Computed values

When InHfTe₂ in P3̄m1 is calculated with r²SCAN+rVV10 (remark: metallic, and in good metals electrons carry most of the heat), the bulk over shear modulus is 1.88, the longitudinal sound speed is 2.90 km/s, the transverse sound speed is 1.62 km/s, the mean sound speed is 1.80 km/s, the Debye temperature is 174 K and the minimum lattice thermal conductivity is 0.36 W/(m K). When NbCoNiPt in Pmmm is calculated with DFT (r2SCAN) (remark: metallic, and in good metals electrons carry most of the heat), the bulk over shear modulus is 2.01, the longitudinal sound speed is 5.42 km/s, the transverse sound speed is 2.97 km/s, the mean sound speed is 3.31 km/s, the Debye temperature is 416 K and the minimum lattice thermal conductivity is 1.1 W/(m K).